Calculated properties

With r²SCAN, we obtain for RuSbPo [P21/c] a Ru 4d electron count per atom (filled states) of 7.5, a centroid of the occupied Ru 4d PDOS (E_VBM = 0) of -2.15 eV, a Sb 5s electron count per atom (filled states) of 1.7, a centroid of the occupied Sb 5s PDOS (E_VBM = 0) of -9.40 eV, a Sb 5p electron count per atom (filled states) of 3.2 and a centroid of the occupied Sb 5p PDOS (E_VBM = 0) of -3.09 eV.
Calculations on CaSr2BaSe4 [P2/m] with r2SCAN+rVV10 yield a Ba 5p electron count per atom (filled states) of 6.0, a centroid of the occupied Ba 5p PDOS (E_VBM = 0) of -11.74 eV, a Se 4p electron count per atom (filled states) of 5.5 and a centroid of the occupied Se 4p PDOS (E_VBM = 0) of -1.19 eV.